CaZn<sub>2</sub>N<sub>2</sub> in Ibca by r²SCAN => unit-cell volume (80 atoms) 1102 Å³, volume per atom 13.78 Å³
Ag<sub>2</sub>FI in R-3m by GGA-PBE => unit cell volume (hexagonal axes, Z = 3) 248.8 Å³